First-principles data

compound, symmetry, functional, result
trigonal BiNiTe, P3m1, r2SCAN+rVV10, cohesive energy 3.49 eV atom⁻¹; density of states at the Fermi level 0.38 per eV per atom; γ_band 2.67 mJ/(mol K²); ρ 9.28 g/cm3; formation energy per atom including spin-orbit coupling -0.157 eV atom⁻¹
BaCuVTe3, Cmcm, r2SCAN+rVV10, energy above the ground-state hull 54 meV per atom; cohesive energy 4.06 eV atom⁻¹; density of states at the Fermi level 0.46 per eV per atom; γ_band 6.54 mJ/(mol K²); ρ 6.38 g/cm3; formation energy per atom including spin-orbit coupling -0.920 eV atom⁻¹
monoclinic C4H4O4N2, P2_1/c, r2SCAN+rVV10, heat capacity Cv at 50 K 45 J/(mol K); heat capacity Cv at 100 K 78 J/(mol K); heat capacity Cv at 200 K 119 J/(mol K); heat capacity Cv at 298 K 153 J/(mol K); heat capacity Cv at 600 K 234 J/(mol K); heat capacity Cv at 1000 K 286 J/(mol K)
orthorhombic U2PtSi3, Pmm2, r2SCAN, energy above the ground-state hull 21 meV per atom; cohesive energy 5.81 eV atom⁻¹; density of states at the Fermi level 0.62 per eV per atom; γ_band 8.76 mJ/(mol K²); ρ 10.65 g/cm3; formation energy per atom including spin-orbit coupling -0.717 eV atom⁻¹
hexagonal TiNbGaC, P6_3mc, PBEsol+DMFT, γ 2.932 mJ/(mol K²)
monoclinic La6InSb2Te3, C2/m, r2SCAN+rVV10, energy above the ground-state hull 32 meV per atom; cohesive energy 4.96 eV atom⁻¹; density of states at the Fermi level 0.38 per eV per atom; γ_band 10.8 mJ/(mol K²); ρ 6.31 g/cm3; formation energy per atom including spin-orbit coupling -1.538 eV atom⁻¹
cubic Sr2MnAlO6, Fm-3m, r2SCAN+U, energy above the ground-state hull 43 meV per atom; density of states at the Fermi level 0.24 per eV per atom; γ_band 5.6 mJ/(mol K²); ρ 5.34 g/cm3
rhombohedral PdPt3Al4, R3, r2SCAN, energy above the ground-state hull 0.0 meV per atom; cohesive energy 5.51 eV atom⁻¹; density of states at the Fermi level 0.17 per eV per atom; γ_band 3.28 mJ/(mol K²); ρ 11.47 g/cm3; formation energy per atom including spin-orbit coupling -1.053 eV atom⁻¹